formula, symmetry, theory, calculated minimum direct band gap [eV]
BNGS, P321, HSE06 hybrid DFT, 5.31